Simulation summary

wurtz-stannite Ag₂CdS₄Si, Ag on the Cd site (Ag_Cd), in the growth limit that most favours this defect by r2SCAN with HSE06 band edges (remark: further charges may be stable) → defect formation energy with EF halfway between the VBM and CBM -0.27 eV